| Formula | Space group | Functional | Remark | Enthalpy of formation [eV/atom] | measured |
|---|---|---|---|---|---|
| In$_{2}$Al$_{5}$GaSb$_{2}$As$_{6}$ | Fmm2 | PET-OMat-S (machine-learned potential) | - | -0.30 | - |
| chrome carbide | Pnma | rev-vdW-DF2 | - | -0.18 | formation enthalpy -0.182 eV/atom (orthorhombic, 298 K) |
| TaMoO5 | C2/c | r²SCAN+U | - | -2.53 | - |
| Tl$_{4}$PuO$_{5}$ (thallium plutonium oxide) | I4/m | DFT (r2SCAN) | - | -1.55 | - |
| K$_{2}$AgP (potassium silver phosphide) | Cmcm | hybrid DFT (HSE06) | - | -0.38 | - |
| layered perovskite Sr2MoO4 | I4/mmm | DFT-PBEsol | - | -2.61 | - |
| Sc4Te5S | C2/m | r²SCAN+rVV10 | - | -1.46 | - |
| CaRuN (calcium ruthenium nitride) | P4$_{2}$/mmc | DFT (r2SCAN) | - | -0.53 | - |
| MgCu2-type ZrV$_{2}$ | - | LAK | - | 0.02 | - |
| K$_{7}$TaO$_{6}$ (potassium tantalum oxide) | R3 | DFT (r2SCAN) | - | -1.79 | - |
| Sr$_{5}$As$_{3}$F | I4/mcm | r²SCAN+rVV10 | - | -1.85 | - |
| Ba-Mg-In compound BaMgIn$_{3}$ | I4mm | DFT (r2SCAN) | - | -0.46 | - |
| Ga$_{3}$Al$_{2}$P$_{4}$As | R3m | r²SCAN+D4 | - | -0.58 | - |
| CsLiBeH$_{4}$ (cesium lithium beryllium hydride) | P2$_{1}$/m | DFT (r2SCAN) | - | -0.37 | - |
| Y4PtGa3 | Imm2 | BLYP | doubtful: it includes the strain energy of another functional's geometry | -0.82 | - |
| Y3Cu5 | Cmcm | DFT (r2SCAN) | - | -0.24 | - |
| Ga3Al5N7As | R3m | DFT-PBEsol | - | -0.89 | - |
| SrAgSi (strontium silver silicide) | P6$_{3}$/mmc | WC | - | -0.39 | - |
| CuCrAs$_{2}$S$_{6}$ | C2/c | r²SCAN+rVV10 | - | -0.28 | - |
| VCo$_{2}$Si$_{3}$ (vanadium cobalt silicide) | R3m | DFT (r2SCAN) | - | -0.43 | - |
| Ag$_{11}$Sb$_{3}$ (silver antimonide) | Amm2 | DFT (r2SCAN) | - | 0.04 | - |
| HfZr$_{2}$S$_{3}$Te$_{3}$ | Cm | rev-vdW-DF2 | - | -1.28 | - |
| GaAlAsSb | P2/m | LAK | doubtful: it includes the strain energy of another functional's geometry | -0.16 | - |
| Pt$_{2}$B (platinum boride) | P6$_{3}$/mmc | rev-vdW-DF2 | - | -0.17 | - |